Computed values

hybrid DFT (HSE06) gives a neutral Al-on-Ru antisite (Al$_{\mathrm{Ru}}$) (site 1 of 2) in Al$_{4}$RhRu$_{3}$ in I4/mmm, No. 139 (40 atoms per supercell) a mean density of states in a window of roughly ±0.4 eV centred on E$_{F}$ of 0.321 states/eV per atom. vdW-DF3-opt2 gives IrSc$_{6}$Te$_{2}$ in P31m, No. 157 a mean density of states in a window of roughly ±0.4 eV centred on E$_{F}$ of 1.063 states/eV per atom. MS-B86bl predicts that Pt$_{3}$SrP in C2/m, No. 12 has a mean density of states in a window of roughly ±0.4 eV centred on E$_{F}$ of 0.406 states/eV per atom. hybrid DFT (HSE06) predicts that a neutral La vacancy defect (v$_{\mathrm{La}}$) (next to 7 Sn) in Sn$_{3}$AlLa$_{4}$ in Pmm2, No. 25 (32 atoms per supercell) has a mean density of states in a window of roughly ±0.4 eV centred on E$_{F}$ of 0.652 states/eV per atom. OFR2 gives HgCd$_{5}$O$_{6}$ in C2/m, No. 12 a mean density of states in a window of roughly ±0.4 eV centred on E$_{F}$ of 0.293 states/eV per atom. hybrid DFT (HSE06) gives a neutral Zn vacancy in Zr4ZnN3 in P63/mmc (48-atom cell) a mean density of states in a window of roughly ±0.4 eV centred on E$_{F}$ of 0.361 states/eV per atom. hybrid DFT (HSE06) predicts that K substituting for Sr (12-fold site) in Sr2Mg5Si3 in Cmm2 (1 in 6) has a mean density of states in a window of roughly ±0.4 eV centred on E$_{F}$ of 0.228 states/eV per atom. HSE12 gives Mo$_{2}$TaC$_{2}$ in C2/m, No. 12 a mean density of states in a window of roughly ±0.4 eV centred on E$_{F}$ of 0.349 states/eV per atom. DFT (r2SCAN) predicts that Pb$_{2}$Co$_{4}$MnTi in P4/nmm, No. 129 has a mean density of states in a window of roughly ±0.4 eV centred on E$_{F}$ of 0.433 states/eV per atom, a spin polarization near the Fermi level of 11.52 % and a largest atomic spin magnetic moment of 3.609 Bohr magnetons. DFT (PBEsol) gives Ni$_{2}$Ir$_{4}$WMo$_{5}$ in Cm, No. 8 a mean density of states in a window of roughly ±0.4 eV centred on E$_{F}$ of 0.813 states/eV per atom and an enthalpy of mixing ΔH$_{mix}$ from the P-6m2 end members Mo$_{3}$Ir$_{2}$Ni and W$_{3}$Ir$_{2}$Ni of 0.116 meV/atom. hybrid DFT (HSE06) predicts that Cu$_{4}$Rh in I4/m, No. 87 has a mean density of states in a window of roughly ±0.4 eV centred on E$_{F}$ of 0.287 states/eV per atom. DFT (PBEsol) predicts that 312 MAX phase SnHf$_{3}$C$_{2}$ has a mean density of states in a window of roughly ±0.4 eV centred on E$_{F}$ of 0.245 states/eV per atom. HSE12 gives Mn$_{2}$C in Pnnm, No. 58 (parallel magnetic moments) a mean density of states in a window of roughly ±0.4 eV centred on E$_{F}$ of 0.254 states/eV per atom, a spin polarization near the Fermi level of -31.37 % and a largest atomic spin magnetic moment of 2.717 Bohr magnetons. r2SCAN+SOC predicts that a neutral La vacancy defect (v$_{\mathrm{La}}$) in RuLa$_{2}$N$_{3}$ in Immm, No. 71 (30 atoms per supercell) has a mean density of states in a window of roughly ±0.4 eV centred on E$_{F}$ of 0.656 states/eV per atom. BEEF-vdW predicts that Pt$_{6}$Ta$_{7}$ in R-3m, No. 166 has a mean density of states in a window of roughly ±0.4 eV centred on E$_{F}$ of 0.737 states/eV per atom. hybrid DFT (HSE06) gives MoHf$_{4}$Se$_{8}$Te$_{2}$ in P3m1, No. 156 a mean density of states in a window of roughly ±0.4 eV centred on E$_{F}$ of 0.205 states/eV per atom.